Calculated properties

Formula, Space group, Method, Average interband contribution to Im(ε) in the 800–2500 nm range
tetragonal Sc₄Pb₂N, "I4/mmm, No. 139", r2SCAN, 19
rhombohedral Hf₂CAs, "R3m, No. 160", r2SCAN, 8.2
ErPtSi, Pnma, r2SCAN, 21
tetragonal La₂W₂N₅, "P4/mmm, No. 123", r2SCAN, 14
monoclinic Na₃CuAs₃, "C2/m, No. 12", r2SCAN, 6.1
hexagonal Nb₄InC₂P, "P6̄m2, No. 187", r2SCAN, 26
monoclinic Ir₂PtGe₄, "C2/m, No. 12", r2SCAN, 14
tetragonal LaTiTaGe₂, "I4̄m2, No. 119", r2SCAN, 20
RhIr2InB, P4/mmm, r2SCAN, 19
orthorhombic Zr₂AlSi₂, "Immm, No. 71", r2SCAN, 28
CrFeRh2, Pmmm, r2SCAN, 65
Cu6Au2Zn, C2/m, r2SCAN, 48
CuAgZn6, Pmm2, r2SCAN, 19
monoclinic BaNi₃Sb₂, "C2/m, No. 12", r2SCAN, 27
Hf2Rh2Sn, P4/mbm, r2SCAN, 45
monoclinic RhTi₂Se₆, "C2/m, No. 12", r2SCAN+rVV10, 11